Simulation summary

- tetragonal zirconium arsenide ZrAs<sub>2</sub> (space group No. 129): r2SCAN n(Zr 4d) per atom summed over filled states 3.0, Zr 4d-band center vs. E<sub>F</sub> (occupied states) -2.88 eV, n(As 4s) per atom summed over filled states 1.6, As 4s-band center vs. E<sub>F</sub> (occupied states) -11.00 eV, n(As 4p) per atom summed over filled states 3.5, As 4p-band center vs. E<sub>F</sub> (occupied states) -3.31 eV